| compound | symmetry | theory | result |
|---|---|---|---|
| GeSi5 | P-3m1 | PBEsol | unit cell volume (Z = 2) 245.0 Å³ |
| Cu6AlSn | P-6m2, no. 187 | HISS | unit-cell volume (Z = 1) 106.9 Å³; volume per atom 13.36 Å³ |
| LuAg4 | I4/m, no. 87 | r2SCAN | conventional cell volume 186.1 Å³; number of atoms in the cell 10 |
| Ta3V | Fm-3m, no. 225 | r2SCAN | volume of the conventional unit cell (Z = 4) 271.7 Å³ |
| NaZr2TiF11 | C2/m, no. 12 | r2SCAN+U | cell volume 443.1 Å³; number of atoms in the cell 30; volume per atom 14.77 Å³ |
| NaNO2 | Imm2 | vdW-DF-cx | unit-cell volume 109.5 Å³; number of formula units Z 2; volume per atom 13.69 Å³ |
| B2 MgY | Pm-3m | revPBE | volume of the unit cell (2 atoms) 56.42 Å³; volume per atom 28.21 Å³ |
| Y6AsS5 | C2/m | PET-MAD-S 1.6 (machine-learned potential) | cell volume 521.3 Å³; number of formula units Z 2 |
| Ge3P4 | P-43m, no. 215 | r2SCAN | unit cell volume (Z = 1) 143.3 Å³ |
| MgHfTiAg | Cmm2, no. 35 | MACE-MPA-0 (machine-learned potential) | unit cell volume (8 atoms) 157.8 Å³ |
| Nb2PdSn | Fm-3m, no. 225 | r2SCAN+rVV10 | unit cell volume 286.2 Å³; number of atoms in the cell 16 |
| ordered Mg0.5Hg0.5S | I-42d, no. 122 | r2SCAN | cell volume V 386.6 Å³; number of atoms in the cell 16; volume per atom 24.16 Å³ |
| ZrRu3C | Pm-3m, no. 221 | PBE | volume of the unit cell (Z = 1) 68.42 Å³ |
| AuSbTe2 | R-3m, no. 166 | r2SCAN+rVV10 | unit cell volume (hexagonal axes) 322.3 Å³; number of atoms in the cell 12; volume per atom 26.86 Å³ |
| BaB2H6 | R3m, no. 160 | r2SCAN+rVV10 | conventional cell volume (hexagonal axes) 298.9 Å³; number of atoms in the cell 27 |
| Ba2CaMgCd2N2As2 | Cm | HSE06 | unit-cell volume 441.2 Å³; number of formula units Z 2 |